formula; symmetry; method; direct absorption edge (α = 1 μm⁻¹) [eV]; calculated optical absorption onset relative to E_g [eV]; direct absorption edge (α = 10 μm⁻¹) [eV]; direct-transition absorption coefficient α(589 nm) [per μm]; photovoltaic efficiency limit of a 0.5 μm film from direct optical transitions [%]
SnTlCsCl₆; P312, #149; r2SCAN+rVV10 shifted to the HSE06 gap; 3.84; 0.14; 3.92; 0.00; 0.2
CoPO4; Pca21; r2SCAN+U shifted to the HSE06 gap; 3.04; 0.03; 3.11; 0.00; 4.1
C₁₅H₁₃FO₂; P1̄, #2; r2SCAN+rVV10 shifted to the HSE06 gap; 4.31; 0.10; 4.71; 0.00; 0.0
FeOHCl; P2₁/c, #14; r2SCAN+U+rVV10 shifted to the HSE06 gap; 4.52; 0.53; 5.49; 0.00; 0.0
CdI₂; R3̄m, #166; r2SCAN shifted to the HSE06 gap with spin–orbit coupling; 3.36; 0.41; 3.89; 0.00; 1.8
KFr₂I₃; P3̄m1, #164; r2SCAN+rVV10 shifted to the HSE06 gap; 4.63; 0.04; 5.39; 0.00; 0.0
CsKS; Pnma; r2SCAN+rVV10 shifted to the HSE06 gap; 3.77; 0.19; 4.30; 0.00; 0.4
V₂BaO₆; C2/m, #12; r2SCAN shifted to the HSE06 gap; 4.55; 0.02; 4.57; 0.00; 0.0
EuSrH₂I₂; P4mm, #99; r2SCAN+rVV10 shifted to the HSE06 gap; 3.15; 0.39; 3.37; 0.00; 3.1
KNO₃-IV; -; r2SCAN shifted to the HSE06 gap; 5.47; 0.07; 5.82; 0.00; 0.0
KAl₃Si₃O₁₂H₂; Cc, #9; r2SCAN shifted to the HSE06 gap; 7.14; 0.44; 8.71; 0.00; 0.0
Gd₃OSF₅; Pm, #6; r2SCAN shifted to the HSE06 gap; 4.72; 0.03; 5.17; 0.00; 0.0
Y₂CeNa₃O₆; C2/m, #12; r2SCAN+U shifted to the HSE06 gap; 3.16; 0.09; 6.62; 0.00; 2.7